Calculated properties

| crystal | space group | functional | remark | result |
|---|---|---|---|---|
| Hf4N3 | R3m, No. 160 | DFT-LDA | - | unit-cell volume (hexagonal axes) 266.3 Å³; number of atoms in the cell 21 |
| CaGaSiN3 | Pmc2_1, No. 26 | r2SCAN meta-GGA | - | unit-cell volume 289.4 Å³; number of atoms in the cell 24 |
| In | Fm-3m | vdW-DF-C09 | - | unit-cell volume (4 atoms) 104.2 Å³ |
| Nb2RuAl3 | P6_3/mmc, No. 194 | DFT (PBEsol) | - | unit-cell volume 183.0 Å³; number of formula units Z 2 |
| GaSiCN | P3m1, No. 156 | DFT (PBEsol) | - | unit-cell volume 43.04 Å³; number of formula units Z 1 |
| CaPtO3 | Cmcm | revTPSS | - | unit-cell volume 229.4 Å³; number of atoms in the cell 20 |
| Cu2GaAlS4 | I-4, No. 82 | DFT (PBEsol) | - | unit-cell volume 290.8 Å³; number of atoms in the cell 16 |
| SnHgS2 | R3m, No. 160 | r2SCAN+rVV10 | - | unit-cell volume (hexagonal axes) 310.2 Å³; number of atoms in the cell 12 |
| Be2SeTe | P-4m2, No. 115 | SG4 | - | unit-cell volume (4 atoms) 77.06 Å³; volume per atom 19.27 Å³ |
| Ti5Ru | Cmmm, No. 65 | r2SCAN meta-GGA | - | unit-cell volume (Z = 2) 195.0 Å³ |
| ScAg2 | I4/mmm | DFT (PBE) | - | unit-cell volume (Z = 2) 114.1 Å³ |
| Lu3TaV7SiO24 | P1, No. 1 | HSE06 hybrid DFT | - | unit-cell volume 413.6 Å³; number of formula units Z 1 |
| zinc-blende ZnS | - | DFT (PBEsol) | - | unit-cell volume 153.8 Å³; number of formula units Z 4 |
| VRh7 | Fm-3m | HSE06 hybrid DFT | - | unit-cell volume 427.3 Å³; number of formula units Z 4 |
| Pd | Fm-3m, No. 225 | DFT (PBE) | - | unit-cell volume (4 atoms) 61.41 Å³ |
| Au2Sn3Pb | Pn-3m | PET-OMat-S (machine-learned potential) | - | unit-cell volume 323.7 Å³; number of atoms in the cell 12; volume per atom 26.97 Å³ |
| zinc-blende AlP | F-43m, No. 216 | DFT (PBEsol) | - | unit-cell volume 163.8 Å³; number of formula units Z 4 |
| Fe2CoBe | F-43m, No. 216 | r2SCAN meta-GGA | - | unit-cell volume (16 atoms) 166.9 Å³ |
| Sc3Sn | Pm-3m, No. 221 | PET-OMat-S (machine-learned potential) | - | unit-cell volume (4 atoms) 91.95 Å³ |
| Ba2Sc4Ac2O11 | Pmmm, No. 47 | DFT (PBE) | - | unit-cell volume 284.1 Å³; number of formula units Z 1 |
| rock-salt YS | Fm-3m, No. 225 | DFT (PBE) | - | unit-cell volume (8 atoms) 168.8 Å³ |
| K2SrH2Br2 | P4/mmm, No. 123 | r2SCAN+D3(BJ) | - | unit-cell volume 222.4 Å³; number of formula units Z 1; volume per atom 31.77 Å³ |
| HfSn3O8 | Cmmm, No. 65 | optB86b-vdW | - | unit-cell volume 264.1 Å³; number of formula units Z 2 |
| In2NiSn | Fm-3m, No. 225 | MS2 | - | unit-cell volume (Z = 4) 329.1 Å³ |
| RbSrCO3F | P-6m2 | r2SCAN meta-GGA | - | unit-cell volume 116.6 Å³; number of atoms in the cell 7; volume per atom 16.66 Å³ |
| ZrScCo4Al2 | P4/mmm, No. 123 | HSE06 hybrid DFT | doubtful | unit-cell volume 238.5 Å³; number of formula units Z 2 |
| KNaPtTe2 | C2/m, No. 12 | r2SCAN+rVV10 | - | unit-cell volume 589.6 Å³; number of atoms in the cell 20 |
| BaCaSn | Pnma, No. 62 | r2SCAN+rVV10 | - | unit-cell volume 450.1 Å³; number of formula units Z 4 |
| TaTiGeSi3 | C2 | PET-OMat-S (machine-learned potential) | - | unit-cell volume 179.0 Å³; number of formula units Z 2 |
| CaTe2 | Pa-3, No. 205 | HSE06 hybrid DFT | - | unit-cell volume (12 atoms) 434.6 Å³ |
| MoSeTe | P3m1 | DFT-LDA | - | unit-cell volume 65.17 Å³; number of formula units Z 1 |
| W3MoSe8 | Pmm2 | rev-vdW-DF2 | - | unit-cell volume (12 atoms) 247.1 Å³; volume per atom 20.59 Å³ |